At the r²SCAN level, Na2RhTeO6 (space group R3) shows a magnetization M of 0.00 μB/atom.
According to r2SCAN+rVV10, SnLaRbSe3 (space group #11) has a mean Rb Bader volume of 29.6 Å^3, a mean La Bader volume of 22.3 Å^3, a mean Sn Bader volume of 26.0 Å^3 and a mean Se Bader volume of 41.0 Å^3.